compound, symmetry, functional, result
Zn3Zr, Pm-3m, PBE, unit cell volume 67.63 Å³; number of atoms in the cell 4
CuSrAs, I41md, PBEsol, unit-cell volume (Z = 4) 261.1 Å³
CuAl2, Pmmm, r²SCAN+D3(BJ)-ATM+SOC, cell volume V (6 atoms) 84.33 Å³
Mn2CuNaS3, Fmmm, PBE, conventional cell volume 1131 Å³; number of formula units Z 8
AlAg, Pmma, LDA, cell volume V (4 atoms) 62.63 Å³
Mo2Te3, P-1, r²SCAN+rVV10, cell volume 2030 Å³; number of atoms in the cell 80
C8H9N3O2Se2, P-1, BEEF-vdW, unit-cell volume (48 atoms) 581.6 Å³
Sc2Li2Sb2O, I4/mmm, r²SCAN+rVV10, conventional cell volume 284.5 Å³; number of formula units Z 2